Q: What does GGA-PBEsol give for a (112̄0)-oriented La₂RhPtP₂ surface in P6̄m2 (slab thickness = 8.3 Å)?
A: The E_surf is 1.47 J m-2.

Task: estimate the r²SCAN result for a (010)-oriented ScZrGa₄ surface in Imm2 (slab thickness = 9.8 Å).
Answer: E_surf 1.61 J m-2